formula & symmetry & method & remark & result \\
\hline
L12 Mn3Ir & Pm-3m & vdW-DF2 & - & magnetic moment 1.58 μB per formula unit \\
Bi6O8S & R-3 & r²SCAN & - & total spin moment 0.00 μB per formula unit \\
Fe8NiPt & P3m1 & r²SCAN & another spin order may be lower & total spin moment per formula unit 23.77 μB \\
SSc & P63/mmc & r²SCAN & - & total magnetic moment 0.00 μB per formula unit \\